r²SCAN run on Y2Mn3Fe in R-3m finished: cell volume V (hexagonal axes) = 348.3 Å³, number of formula units Z = 3, volume per atom = 19.35 Å³
MACE-MPA-0 (machine-learned potential) run on orthorhombic ordered Pd3Se0.5S0.5 in Amm2, #38 finished: cell volume V (16 atoms) = 264.0 Å³
r²SCAN run on LuCuW2O8 in P2/c finished: cell volume V = 286.3 Å³, number of formula units Z = 2
r²SCAN run on rhombohedral PtPd2Ni4 in R3m, #160 finished: cell volume V (hexagonal axes, Z = 3) = 270.5 Å³, volume per atom = 12.88 Å³
HSE06 run on trigonal In2Al2PBi3 in P3m1, #156 finished: cell volume V = 254.1 Å³, number of formula units Z = 1
HSE06 run on tetragonal K5AuO2Te in P4/mmm, #123 finished: cell volume V (9 atoms) = 270.6 Å³
r²SCAN run on hexagonal SrCd5 in P6/mmm, #191 finished: cell volume V (6 atoms) = 154.1 Å³, volume per atom = 25.68 Å³
MACE-MPA-0 (machine-learned potential) run on tetragonal MnNi3Al2 in P4/mmm, #123 finished: cell volume V (6 atoms) = 73.39 Å³, volume per atom = 12.23 Å³
r²SCAN run on orthorhombic AgRhTiS4 in Imma, #74 finished: cell volume V (Z = 4) = 532.0 Å³
PBEsol run on trigonal MgYAu2Cd2 in P-3m1, #164 finished: cell volume V = 123.3 Å³, number of atoms in the cell = 6
r²SCAN run on monoclinic W7ReAlSi3 in C2, #5 finished: cell volume V (24 atoms) = 347.5 Å³
r²SCAN run on monoclinic AgScO2 in P2/c, #13 finished: cell volume V (Z = 2) = 109.2 Å³